* 9R-ZnS: r²SCAN energy above the ground-state hull 0.0 meV per atom, cohesive energy of the solid 3.19 eV atom⁻¹, crystal density 4.13 g/cc [measured: density = 4.13 g/cm³ (matraite (3R), calculated from cell for pure ZnS, X-ray); ZnS (β, F-43m): cohesive energy = 3.17 eV per atom (298 K)]
* Y5AgIn4 [P4/mmm], (110) surface, 10.0 Å film: HSE work function Φ 3.49 eV
* orthorhombic LiNd2O3H(010) surface [Immm], 3.6 Å thick film: PBEsol+SOC specific surface energy 0.88 J/m2
* tetragonal Ti2IrPt [P4/mmm]: r²SCAN shortest Ti–Ir distance 2.69 Å, shortest Ti–Pt distance 2.80 Å